monazite-type calcium sulphate / DFT (r2SCAN) / sulfur 3p occupation number per atom: 1.2 / sulfur 3p band centre (filled states only, valence band top at zero): -6.13 eV / oxygen 2p occupation number per atom: 5.0 / oxygen 2p band centre (filled states only, valence band top at zero): -2.82 eV
CoGaWO6 [P42nm] / r²SCAN+U / cobalt 3d occupation number per atom: 7.1 / cobalt 3d band centre (filled states only, valence band top at zero): -2.28 eV / gallium 4s occupation number per atom: 0.5 / gallium 4s band centre (filled states only, valence band top at zero): -6.51 eV / gallium 4p occupation number per atom: 0.7 / gallium 4p band centre (filled states only, valence band top at zero): -4.66 eV
Ge1 Ni1 Pt1 Rh1 [Fmmm] / DFT (r2SCAN) / nickel 3d occupation number per atom: 8.8 / occupied Ni 3d band centre relative to EF: -1.92 eV / rhodium 4d occupation number per atom: 8.4 / occupied Rh 4d band centre relative to EF: -2.75 eV / platinum 5d occupation number per atom: 9.0 / occupied Pt 5d band centre relative to EF: -3.78 eV
Cr1 Mo1 Nb1 W1 [F-43m] / DFT (r2SCAN) / niobium 4d occupation number per atom: 4.2 / occupied Nb 4d band centre relative to EF: -2.45 eV / tungsten 5d occupation number per atom: 4.8 / occupied W 5d band centre relative to EF: -2.60 eV / molybdenum 4d occupation number per atom: 5.3 / occupied Mo 4d band centre relative to EF: -2.57 eV
H2 Mn1 Te2 [C2/m] / r²SCAN+rVV10 / tellurium 5p occupation number per atom: 4.4 / occupied Te 5p band centre relative to EF: -2.86 eV
CoPd2Te6 [C2/m] / r²SCAN+rVV10 / cobalt 3d occupation number per atom: 8.0 / occupied Co 3d band centre relative to EF: -1.73 eV / palladium 4d occupation number per atom: 9.1 / occupied Pd 4d band centre relative to EF: -3.94 eV / tellurium 5s occupation number per atom: 1.9 / occupied Te 5s band centre relative to EF: -11.68 eV
Cu2 Fe2 P4 Zr3 [P-3m1] / DFT (r2SCAN) / phosphorus 3p occupation number per atom: 3.9 / occupied P 3p band centre relative to EF: -5.01 eV
Ni3 Pd1 Pt3 [R-3] / DFT (r2SCAN) / nickel 3d occupation number per atom: 8.7 / occupied Ni 3d band centre relative to EF: -2.19 eV / palladium 4d occupation number per atom: 9.3 / occupied Pd 4d band centre relative to EF: -3.15 eV / platinum 5d occupation number per atom: 9.0 / occupied Pt 5d band centre relative to EF: -3.50 eV
C2 Mo1 Y2 [P4_2/mnm] / DFT (r2SCAN) / yttrium 4d occupation number per atom: 2.0 / molybdenum 4d occupation number per atom: 4.9 / occupied Mo 4d band centre relative to EF: -3.15 eV / carbon 2p occupation number per atom: 3.2 / occupied C 2p band centre relative to EF: -3.39 eV
Ti2Co3In [P-3m1] / DFT (r2SCAN) / indium 5p occupation number per atom: 2.8 / occupied In 5p band centre relative to EF: -3.21 eV
Al1 Au4 Ca1 Mg2 [R-3m] / DFT (r2SCAN) / gold 5d occupation number per atom: 9.8 / occupied Au 5d band centre relative to EF: -5.18 eV / aluminum 3p occupation number per atom: 2.9 / occupied Al 3p band centre relative to EF: -4.29 eV
Ca2 Cu1 Ga3 Pt4 [P-4m2] / DFT (r2SCAN) / platinum 5d occupation number per atom: 9.1 / occupied Pt 5d band centre relative to EF: -3.60 eV / copper 3d occupation number per atom: 9.8 / occupied Cu 3d band centre relative to EF: -2.65 eV / gallium 4s occupation number per atom: 1.4 / occupied Ga 4s band centre relative to EF: -6.90 eV
Co6 Ge6 Sc1 [P-62m] / DFT (r2SCAN) / germanium 4p occupation number per atom: 2.9 / occupied Ge 4p band centre relative to EF: -4.31 eV
Eu1 Fe2 O12 Se4 [P2/m] / r²SCAN+U / europium 5d occupation number per atom: 0.9 / occupied Eu 5d band centre relative to EF: -4.69 eV / europium 4f occupation number per atom: 6.5 / occupied Eu 4f band centre relative to EF: -0.68 eV / iron 3d occupation number per atom: 5.7 / occupied Fe 3d band centre relative to EF: -6.47 eV
I1 Na6 O5 P1 [F-43m] / DFT (r2SCAN) / phosphorus 3p occupation number per atom: 1.1 / phosphorus 3p band centre (filled states only, valence band top at zero): -5.62 eV / oxygen 2p occupation number per atom: 5.2 / oxygen 2p band centre (filled states only, valence band top at zero): -2.59 eV / iodine 5p occupation number per atom: 5.6 / iodine 5p band centre (filled states only, valence band top at zero): -2.42 eV
YbVO3 [P-1] / r²SCAN+U / ytterbium 5d occupation number per atom: 1.0 / occupied Yb 5d band centre relative to EF: -5.22 eV / ytterbium 4f occupation number per atom: 13.3 / occupied Yb 4f band centre relative to EF: -1.41 eV / vanadium 3d occupation number per atom: 3.1 / occupied V 3d band centre relative to EF: -3.40 eV
Sc6Ga2CO [Fm-3m] / DFT (r2SCAN) / carbon 2p occupation number per atom: 3.5 / occupied C 2p band centre relative to EF: -3.20 eV / oxygen 2p occupation number per atom: 5.0 / occupied O 2p band centre relative to EF: -7.03 eV
Ag1 Pd8 Zn2 [C2/m] / DFT (r2SCAN) / palladium 4d occupation number per atom: 9.4 / occupied Pd 4d band centre relative to EF: -2.40 eV / silver 4d occupation number per atom: 9.8 / occupied Ag 4d band centre relative to EF: -4.26 eV / zinc 3d occupation number per atom: 10 / occupied Zn 3d band centre relative to EF: -6.96 eV
Ba3Mn2V4O14F2 [C2/m] / r²SCAN+U / barium 5p occupation number per atom: 5.9 / barium 5p band centre (filled states only, valence band top at zero): -10.68 eV / manganese 3d occupation number per atom: 5.1 / manganese 3d band centre (filled states only, valence band top at zero): -1.82 eV / vanadium 3d occupation number per atom: 3.0 / vanadium 3d band centre (filled states only, valence band top at zero): -3.77 eV
Ca3Hf3WN8 [R-3m] / DFT (r2SCAN) / hafnium 5d occupation number per atom: 2.0 / hafnium 5d band centre (filled states only, valence band top at zero): -3.20 eV / tungsten 5d occupation number per atom: 3.4 / tungsten 5d band centre (filled states only, valence band top at zero): -4.22 eV / nitrogen 2p occupation number per atom: 4.3 / nitrogen 2p band centre (filled states only, valence band top at zero): -2.52 eV
wöhlerite (Na2Ca4ZrNbSi4O17F) / DFT (r2SCAN) / oxygen 2p occupation number per atom: 5.2 / oxygen 2p band centre (filled states only, valence band top at zero): -2.19 eV / fluorine 2p occupation number per atom: 5.8 / fluorine 2p band centre (filled states only, valence band top at zero): -2.97 eV
Br1 Cl2 F3 Rb6 [C2/m] / r²SCAN+rVV10 / rubidium 4p occupation number per atom: 6.0 / rubidium 4p band centre (filled states only, valence band top at zero): -8.80 eV / bromine 4p occupation number per atom: 5.8 / bromine 4p band centre (filled states only, valence band top at zero): -0.47 eV / chlorine 3p occupation number per atom: 5.8 / chlorine 3p band centre (filled states only, valence band top at zero): -0.87 eV
Al1 Rh1 Ru1 Zr1 [F-43m] / DFT (r2SCAN) / aluminum 3p occupation number per atom: 2.2 / occupied Al 3p band centre relative to EF: -3.56 eV
Rb3PmSm2S6 [C2/m] / r²SCAN+rVV10 / rubidium 4p occupation number per atom: 6.0 / rubidium 4p band centre (filled states only, valence band top at zero): -9.99 eV / promethium 5d occupation number per atom: 1.8 / samarium 5d occupation number per atom: 1.8 / sulfur 3p occupation number per atom: 4.9 / sulfur 3p band centre (filled states only, valence band top at zero): -1.28 eV
O12 Pt1 Tl2 U3 [R-3m] / DFT (r2SCAN) / thallium 6s occupation number per atom: 1.9 / thallium 6s band centre (filled states only, valence band top at zero): -3.70 eV / thallium 6p occupation number per atom: 0.3 / thallium 6p band centre (filled states only, valence band top at zero): -2.89 eV / platinum 5d occupation number per atom: 7.4 / platinum 5d band centre (filled states only, valence band top at zero): -3.70 eV
ordered Ba0.5Ca0.5MgAu2 [R-3m] / DFT (r2SCAN) / barium 5p occupation number per atom: 6.0 / occupied Ba 5p band centre relative to EF: -14.01 eV / gold 5d occupation number per atom: 9.8 / occupied Au 5d band centre relative to EF: -4.82 eV
Li2 O4 Pb1 Ti1 [Pmn2_1] / DFT (r2SCAN) / oxygen 2p occupation number per atom: 5.0 / oxygen 2p band centre (filled states only, valence band top at zero): -2.23 eV
Cr1 O8 S2 Tl1 [P-3] / r²SCAN+U / thallium 6s occupation number per atom: 2.0 / thallium 6s band centre (filled states only, valence band top at zero): -2.12 eV / thallium 6p occupation number per atom: 0.4 / thallium 6p band centre (filled states only, valence band top at zero): -3.84 eV / chromium 3d occupation number per atom: 4.0 / chromium 3d band centre (filled states only, valence band top at zero): -2.31 eV
Ag1 La1 Zn2 [Fm-3m] / DFT (r2SCAN) / zinc 3d occupation number per atom: 9.9 / occupied Zn 3d band centre relative to EF: -7.31 eV
Np1 O6 Tl1 V1 [C2] / r²SCAN+U / neptunium 5f occupation number per atom: 3.7 / neptunium 5f band centre (filled states only, valence band top at zero): -1.50 eV / vanadium 3d occupation number per atom: 2.9 / vanadium 3d band centre (filled states only, valence band top at zero): -3.32 eV / oxygen 2p occupation number per atom: 4.6 / oxygen 2p band centre (filled states only, valence band top at zero): -2.47 eV
Ag1 Bi2 F12 [P-1] / r²SCAN+rVV10 / fluorine 2p occupation number per atom: 5.5 / fluorine 2p band centre (filled states only, valence band top at zero): -2.50 eV
Ge1 Pd6 Pt2 [P-1] / DFT (r2SCAN) / palladium 4d occupation number per atom: 9.3 / occupied Pd 4d band centre relative to EF: -2.63 eV / platinum 5d occupation number per atom: 9.0 / occupied Pt 5d band centre relative to EF: -3.16 eV / germanium 4s occupation number per atom: 1.4 / occupied Ge 4s band centre relative to EF: -9.28 eV